With r2SCAN meta-GGA, we obtain for Ti3NbMo intermetallic (space group No. 12) an energy above hull (E_hull) of 30 meV per atom, a cohesive energy of the solid of 5.25 eV per atom, a D(EF) of 1.14 per eV per atom, a γ_bare of 13.50 mJ/(mol K²) and a density of 6.54 g/cm3.
With r2SCAN meta-GGA, we obtain for Th6Cd23 intermetallic (space group No. 225) an energy above hull (E_hull) of 18 meV per atom, a cohesive energy of the solid of 2.24 eV per atom, a D(EF) of 0.41 per eV per atom, a γ_bare of 27.8 mJ/(mol K²), a density of 9.59 g/cm3 and a formation energy with SOC of -0.160 eV per atom.
With r2SCAN meta-GGA, we obtain for Fe13Ir3 intermetallic (space group No. 38) an energy above hull (E_hull) of 31 meV per atom, a cohesive energy of the solid of 5.23 eV per atom, a D(EF) of 0.41 per eV per atom, a γ_bare of 15.5 mJ/(mol K²), a density of 10.88 g/cm3 and a formation energy with SOC of -0.103 eV per atom.
Calculations on strontium platinum germanide (SrPt3Ge2) (space group No. 12) with r2SCAN meta-GGA yield an energy above hull (E_hull) of 50 meV per atom, a cohesive energy of the solid of 5.16 eV per atom, a D(EF) of 0.39 per eV per atom, a γ_bare of 5.52 mJ/(mol K²), a density of 11.78 g/cm3 and a formation energy with SOC of -0.699 eV per atom.